Computed values

formula	symmetry	case	functional	remark	result
Cu2BiSbS2Cl4	Amm2	-	r2SCAN	doubtful: two programs disagree under PBEsol	c-axis lattice parameter 13.18 Å
AgAuGa2Se4	I-4	+0.75% uniaxial strain along [100]	HSE06	-	c-axis lattice parameter 11.13 Å; crystallographic density D_x 6.350 g/cc; mean nearest-neighbor separation 2.481 Å; smallest first-neighbour distance of silver 2.652 Å; maximum distance from Ag to its first-shell neighbors 2.652 Å; mean lateral strain ε_lat -0.301 %
Sn2HfSe6	R-3	+2.4% strain applied along the [11-20] axis	r2SCAN+D3(BJ)	-	c-axis lattice parameter 18.68 Å; crystallographic density D_x 6.161 g/cc; mean nearest-neighbor separation 2.699 Å; smallest first-neighbour distance of hafnium 2.695 Å; maximum distance from Hf to its first-shell neighbors 2.727 Å; mean lateral strain ε_lat -0.651 %